Simulation summary

Compound, Symmetry, Method, Permittivity at 633 nm (ε1), Permittivity at 633 nm (ε2)
Y2Rh3IrSi4, #115, DFT-r2SCAN, 0.03, 13
WNi9Sn2, #123, DFT-r2SCAN, -7.1, 24